compound  space group  case  theory  surface formation energy with respect to the bulk and H$_{2}$ molecules [J m⁻²]
GeSi$_{3}$Sn$_{2}$(100)  Imm2  slab thickness 4.1 Å, H-passivated  PET-OMat-S (machine-learned potential)  0.175
hexagonal diamond (carbon)  -  (0001) facet, slab thickness 8.3 Å, H-passivated  DFT-r2SCAN  -1.022